{"compound": "Y4Ti4Ga3Ge", "space_group": "I4mm", "method": "HSE03", "remark": "doubtful; another spin order may be lower", "magnetic moment [μB/formula unit]": 3.79}
{"compound": "HfVS4", "space_group": "P21/c", "method": "DFT (r2SCAN)", "remark": "another spin order may be lower", "magnetic moment [μB per formula unit]": 1.01}
{"compound": "Sr5Ti5O13", "space_group": "#83", "method": "DFT (r2SCAN)", "remark": "the magnetic order is undecided", "magnetic moment [μB/formula unit]": 4.00}
{"compound": "CsReC2", "space_group": "#227", "method": "DFT-PBE", "magnetic moment [μB per formula unit]": 0.00}